DFT results

compound  space group  system  theory  calculated band gap [eV]
Li$_{2}$SiO$_{3}$  Cmc2$_{1}$, orthorhombic  -  DSH  9.52
Mg$_{2}$CdZnS$_{4}$  R3m, rhombohedral  -  B1WC  2.94
Ca$_{2}$Pd$_{2}$Ga  Fdd2, orthorhombic  -  DFT-r2SCAN  0.00
CsRb$_{2}$FeCl$_{5}$  I4/mcm, tetragonal  -  DFT-HSE06  3.69
tetragonal KN$_{3}$  -  -  MS1  4.64
KNaHgSe$_{2}$  P2/c, monoclinic  -  DFT-HSE06  2.61
BiCrTeO6  P-31c  -  DFT-HSE06  3.67
Ti$_{5}$Ag$_{3}$  P$\bar{4}$m2, tetragonal  -  PBEsol+DMFT  0.00
Al2Si2O7  C2/c  -  DD-RSH-CAM  9.69
Bi$_{2}$Fe$_{0.5}$Al$_{3.5}$O$_{9}$  Pbam, orthorhombic  chemically disordered alloy  DFT-HSE06  3.99
La$_{2}$Zr$_{2}$O$_{5}$SeS  Cmcm, orthorhombic  -  DFT-HSE06  2.94
BaSr$_{2}$CoF$_{8}$  P2/m, monoclinic  -  DFT-HSE06  5.54